Crystal & Space group & Case & Functional & Remark & Result \\
\hline
cotunnite-type CaF$_2$ & - & interstitial H, growth conditions most conducive to defect formation & r2SCAN with HSE06 band edges & - & E$_f$(q = +1, E$_F$ = E$_{VBM}$) -3.04 eV; E$_f$(q = 0, E$_F$ = E$_{VBM}$) 4.03 eV; E$_f$(q = -1, E$_F$ = E$_{VBM}$) 9.69 eV \\
wurtzite BeSe & - & Li incorporated on the Be sublattice, growth conditions most conducive to defect formation & r2SCAN with HSE06 band edges & further charges may be stable & E$_f$(q = 0, E$_F$ = E$_{VBM}$) 1.47 eV; E$_f$(q = -1, E$_F$ = E$_{VBM}$) 1.69 eV \\
Ba$_2$TiS$_4$ & P2$_1$/m & Nb incorporated on the Ti sublattice, growth conditions most conducive to defect formation & r2SCAN+rVV10 with HSE06 band edges & further charges may be stable & E$_f$(q = +1, E$_F$ = E$_{VBM}$) -1.31 eV; E$_f$(q = 0, E$_F$ = E$_{VBM}$) 1.15 eV \\
chalcopyrite CuBS$_2$ & - & Mg incorporated on the Cu sublattice, growth conditions most conducive to defect formation & r2SCAN with HSE06 band edges & - & E$_f$(q = +1, E$_F$ = E$_{VBM}$) 0.35 eV \\
Ba$_3$Al(BO$_3$)$_3$ & R-3 & Al-on-B antisite defect, growth conditions most conducive to defect formation & r2SCAN with HSE06 band edges & further charges may be stable & E$_f$(q = 0, E$_F$ = E$_{VBM}$) 1.19 eV \\
ordered MgTe$_{0.5}$S$_{0.5}$ & P3m1 & interstitial H, growth conditions most conducive to defect formation & r2SCAN+rVV10 with HSE06 band edges & - & E$_f$(q = +1, E$_F$ = E$_{VBM}$) 0.77 eV; E$_f$(q = -1, E$_F$ = E$_{VBM}$) 3.06 eV \\
CdZn4O5 & I-4m2 & Al on Zn's site, site 4e at 0 0 0.39, in the growth that favours it most & r2SCAN with HSE06 band edges & further charges may be stable & E$_f$(q = +1, E$_F$ = E$_{VBM}$) -1.99 eV \\
chalcopyrite AgAlS$_2$ & - & P incorporated on the S sublattice, growth conditions most conducive to defect formation & r2SCAN with HSE06 band edges & - & E$_f$(q = +1, E$_F$ = E$_{VBM}$) 0.71 eV; E$_f$(q = 0, E$_F$ = E$_{VBM}$) 1.17 eV; E$_f$(q = -1, E$_F$ = E$_{VBM}$) 2.72 eV \\
B1 MgSe & - & F incorporated on the Se sublattice, growth conditions most conducive to defect formation & r2SCAN with HSE06 band edges & - & E$_f$(q = +1, E$_F$ = E$_{VBM}$) -0.91 eV; E$_f$(q = 0, E$_F$ = E$_{VBM}$) 1.73 eV; E$_f$(q = -1, E$_F$ = E$_{VBM}$) 4.98 eV \\
Li2HfO3 & C2/c & Mn on Hf's site, in the growth that favours it most & r2SCAN with HSE06 band edges & further charges may be stable & E$_f$(q = +1, E$_F$ = E$_{VBM}$) 0.11 eV; E$_f$(q = -1, E$_F$ = E$_{VBM}$) 4.03 eV; E$_f$(q = -2, E$_F$ = E$_{VBM}$) 7.98 eV; E$_f$(q = -3, E$_F$ = E$_{VBM}$) 14.65 eV \\
ordered AgAlTe$_{0.5}$Se$_{1.5}$ & C2 & interstitial H, growth conditions most conducive to defect formation & r2SCAN+rVV10 with HSE06 band edges & - & E$_f$(q = +1, E$_F$ = E$_{VBM}$) 0.72 eV; E$_f$(q = 0, E$_F$ = E$_{VBM}$) 2.17 eV; E$_f$(q = -1, E$_F$ = E$_{VBM}$) 3.01 eV \\
BiVO4 & Pbcn & interstitial V, in the growth that favours it most & r2SCAN with HSE06 band edges & further charges may be stable & E$_f$(q = +5, E$_F$ = E$_{VBM}$) -10.05 eV; E$_f$(q = +4, E$_F$ = E$_{VBM}$) -8.49 eV; E$_f$(q = +3, E$_F$ = E$_{VBM}$) -6.44 eV; E$_f$(q = +2, E$_F$ = E$_{VBM}$) -3.87 eV \\